Simulation summary

GGA-PBEsol predicts that Nb6NiCu (space group I4/mmm) has a volume of 16 Å³ per atom.

HSE06+SOC gives n-type carriers in ScF$_3$ (space group Pm-3m) a Seebeck coefficient at 300 K (doping 1e+18 per cm³) of -740 μV/K, a Seebeck coefficient at 300 K (doping 1e+19 per cm³) of -541 μV/K, a Seebeck coefficient at 300 K (doping 1e+20 per cm³) of -344 μV/K and a Seebeck coefficient at 300 K (doping 1e+21 per cm³) of -156 μV/K.